DFT results

With HSE, we obtain for LaFeO3 (P4mm) a calculated E_gap of 3.71 eV.
Calculations on Sr₃Cu₄Au₂ (C2/m, no. 12) with r²SCAN yield a density of states at the Fermi level with spin-orbit coupling of 0.36 per eV per atom.
With GGA-PBEsol, we obtain for HfMo (Cmm2, no. 35) a mean density of states in a window of roughly ±0.2 eV centred on EF of 1.069 states/eV per atom, a polarization-averaged intraband plasma energy of 5.101 eV and a ρ × λ (directional average) of 8.301 10⁻¹⁶ Ω m².
Calculations on LiBaScSe₃ (Cmcm, no. 63) with r2SCAN shifted to the HSE06 gap yield a n∞ of 2.50, an electronic contribution to the dielectric constant of 6.25, a refractive index at 589 nm of 2.73, a long-wavelength Δn of 0.098, a birefringence at 589 nm of 0.179 and a direct optical absorption onset E_onset at 1 μm⁻¹ of 2.55 eV.
Calculations on LiBaNpTe3 (Cmcm) with r2SCAN+rVV10 yield a VB1–VB2 splitting in the spin channel of the VBM of 0.03 eV.
Calculations on Hg₂PuF₄ (C2/m, no. 12) with r2SCAN+U yield a plasma energy of 2.57 eV, a root-mean-square Fermi velocity of 2.71 ×10⁵ m/s, a ρ0λ product of 47.6 ×10⁻¹⁶ Ω m², a ħω_p,min of 0.16 eV, a maximum plasma energy ħω_p of 4.01 eV and a ρλ along the most favorable axis of 23.1 ×10⁻¹⁶ Ω m².
With PET-OMat-S (machine-learned potential), we obtain for HfTiZnIn (P4mm, no. 99) a frequency of the lowest Γ-point optical mode (negative values denote imaginary frequencies) of 88.02 cm^-1.
Calculations on La₂AgGaS₅ (Cmc2₁, no. 36) with r²SCAN (remark: signs depend on the cell's orientation) yield a d15 coefficient of -1.7 pC/N, a d24 coefficient of 12.0 pC/N, a d31 coefficient of -1.4 pC/N, a d32 coefficient of 8.9 pC/N and a d33 coefficient of -4.4 pC/N.
With r²SCAN, we obtain for La3Pd2Pt (Cmmm) a density of states at the Fermi level with spin-orbit coupling of 0.73 per eV per atom.
Calculations on Ge2SeS (R3m) with r2SCAN+rVV10 and r2SCAN yield a dimensionless Fröhlich coupling strength for electrons of 0.380, a binding energy of the electron polaron of 12 meV, an effective mass of the electron polaron of 0.36 m_0, a Fröhlich α (holes) of 0.578, a polaronic binding energy of a hole of 18 meV and a m* (hole polaron) of 0.58 m_0.
With r2SCAN, with independent particles, we obtain for pyrite-type silicon diphosphide (gap: HSE06) a film thickness required to reach an optical density of 3 at 193 nm of 31 nm, a refractive index n of the film at 193 nm of 1.45 and a thin-film extinction coefficient (k) at λ = 193 nm of 3.41.
Calculations on C₇H₆AgNO₂ (Pna2₁, no. 33) with r2SCAN + SOC yield a VB spin splitting of 0.00 meV and a spin-splitting energy ΔE (CB) of 1 meV.